DFT results

Formula & Space group & System & Method & Result \\
\hline
Na2CdCl4 & Pbam & holes & r2SCAN + spin-orbit coupling & Seebeck coefficient at 300 K and a carrier concentration of 1e+18 cm⁻³ 746 μV/K; Seebeck coefficient at 300 K and a carrier concentration of 1e+19 cm⁻³ 548 μV/K; Seebeck coefficient at 300 K and a carrier concentration of 1e+20 cm⁻³ 352 μV/K; Seebeck coefficient at 300 K and a carrier concentration of 1e+21 cm⁻³ 168 μV/K \\
orthorhombic NaIO$_{2}$F$_{2}$ & Cmcm, #63 & valence-band holes & HSE06 + spin-orbit coupling & Seebeck coefficient at 300 K and a carrier concentration of 1e+18 cm⁻³ 792 μV/K; Seebeck coefficient at 300 K and a carrier concentration of 1e+19 cm⁻³ 593 μV/K; Seebeck coefficient at 300 K and a carrier concentration of 1e+20 cm⁻³ 395 μV/K; Seebeck coefficient at 300 K and a carrier concentration of 1e+21 cm⁻³ 198 μV/K \\
rhombohedral Zn$_{4}$NaAs$_{3}$ & R$\bar{3}$m, #166 & negative charge carriers (e⁻) & HSE06 + spin-orbit coupling & Seebeck coefficient at 300 K and a carrier concentration of 1e+18 cm⁻³ -526 μV/K; Seebeck coefficient at 300 K and a carrier concentration of 1e+19 cm⁻³ -329 μV/K; Seebeck coefficient at 300 K and a carrier concentration of 1e+20 cm⁻³ -145 μV/K; Seebeck coefficient at 300 K and a carrier concentration of 1e+21 cm⁻³ -31 μV/K \\
BaSrTi2N4 & P4mm & electrons & HSE06 + spin-orbit coupling & Seebeck coefficient at 300 K and a carrier concentration of 1e+18 cm⁻³ -465 μV/K; Seebeck coefficient at 300 K and a carrier concentration of 1e+19 cm⁻³ -267 μV/K; Seebeck coefficient at 300 K and a carrier concentration of 1e+20 cm⁻³ -81 μV/K \\